When RhAsTe (space group P213) is calculated with PBEsol, the lowest zone-centre optic mode frequency (negative when imaginary) is 99.66 1/cm, the average linear CTE at room temperature is 7.138 ×10⁻⁶ K⁻¹, the mean Gruneisen parameter ⟨γ⟩ (300 K) is 1.482, the constant-pressure heat capacity (Cp) at room temperature is 70.62 J/(mol K) and the S(298.15 K) is 91.89 J/(mol K).

When Zn5IrTi6 (space group Cmmm) is calculated with r2SCAN, the formation energy relative to the convex hull is 44 meV per atom, the cohesion energy is 3.90 eV/atom, the Fermi-level density of states is 0.56 per eV per atom, the bare Sommerfeld coefficient is 15.8 mJ/(mol K²), the D_calc is 7.38 g/cm^3 and the formation energy per atom including spin-orbit coupling is -0.356 eV/atom.

We ran r2SCAN on Ga2Au2ScCa (space group P-3m1) and found that its formation energy relative to the convex hull is 0.0 meV per atom, its cohesion energy is 3.91 eV/atom, its Fermi-level density of states is 0.37 per eV per atom, its bare Sommerfeld coefficient is 5.28 mJ/(mol K²), its D_calc is 8.48 g/cm^3 and its formation energy per atom including spin-orbit coupling is -0.831 eV/atom.

We ran r²SCAN+rVV10 on Ba3Se4I2 (space group C2/c) and found that its S_vib at 50 K is 91.8 J/(mol K), its S_vib at 100 K is 202.5 J/(mol K), its S_vib at 200 K is 342.9 J/(mol K), its S_vib at 298 K is 429.3 J/(mol K), its S_vib at 600 K is 584.1 J/(mol K) and its S_vib at 1000 K is 698.4 J/(mol K).

We ran r2SCAN on Pd5Mg3 (space group Cmmm) and found that its formation energy relative to the convex hull is 0.0 meV per atom, its cohesion energy is 3.83 eV/atom, its Fermi-level density of states is 0.29 per eV per atom, its bare Sommerfeld coefficient is 5.44 mJ/(mol K²) and its D_calc is 8.16 g/cm^3.

When PtNi (space group Pmmn) is calculated with PBEsol+DMFT, the γ is 17.950 mJ/(mol K²). When Pt0.5Ni0.5 (alloy, disordered fcc, Fm-3m) is measured, the Sommerfeld coefficient is 12.81 mJ/(mol K²) (polycrystal, disordered, low-temperature specific heat).

We ran PBEsol+DMFT on Ti2Ag (space group I4/mmm) (-2% uniaxial strain along [100]) and found that its γ is 6.120 mJ/(mol K²).

When IrSrSi (space group P213) is calculated with r2SCAN, the formation energy relative to the convex hull is 33 meV per atom, the cohesion energy is 5.32 eV/atom, the Fermi-level density of states is 0.70 per eV per atom, the bare Sommerfeld coefficient is 4.92 mJ/(mol K²), the D_calc is 7.52 g/cm^3 and the formation energy per atom including spin-orbit coupling is -0.770 eV/atom.

When RuSmAsO (space group P4/nmm) is calculated with r2SCAN, the formation energy relative to the convex hull is 0.0 meV per atom, the Fermi-level density of states is 0.22 per eV per atom, the bare Sommerfeld coefficient is 2.12 mJ/(mol K²) and the D_calc is 8.36 g/cm^3.

We ran PBEsol+DMFT on Ni2CuS6 (space group C2/m) and found that its γ is 20.718 mJ/(mol K²).

When NiHf (space group R-3m) is calculated with PBEsol+DMFT, the γ is 2.908 mJ/(mol K²).

When Zn3Pt2Sr3 (space group Cmcm) is calculated with r2SCAN, the formation energy relative to the convex hull is 0.0 meV per atom, the cohesion energy is 3.29 eV/atom, the Fermi-level density of states is 0.51 per eV per atom, the bare Sommerfeld coefficient is 9.60 mJ/(mol K²), the D_calc is 7.17 g/cm^3 and the formation energy per atom including spin-orbit coupling is -0.623 eV/atom.